| Formula | Symmetry | Functional | Result |
|---|---|---|---|
| EuMgCd | P-62m, no. 189 | r2SCAN meta-GGA | principal EFG component Vzz at the Eu site 2.98 ×10²¹ V/m²; Eu quadrupolar asymmetry parameter ηQ 0.59; modulus of the europium nuclear quadrupole coupling e²Qq/h 65.0 MHz; maximum europium nuclear quadrupole resonance (NQR) frequency 18.4 MHz; principal EFG component Vzz at the Mg site 0.32 ×10²¹ V/m²; Mg quadrupolar asymmetry parameter ηQ 0.61 |
| Rb5Te2Br2 | Cmce, no. 64 | r2SCAN+rVV10 | principal EFG component Vzz at the Te site 40.0 ×10²¹ V/m²; Te quadrupolar asymmetry parameter ηQ 0.13; principal EFG component Vzz at the Br site -1.34 ×10²¹ V/m²; Br quadrupolar asymmetry parameter ηQ 0.69; modulus of the bromine nuclear quadrupole coupling e²Qq/h 10.0 MHz; maximum bromine nuclear quadrupole resonance (NQR) frequency 5.39 MHz |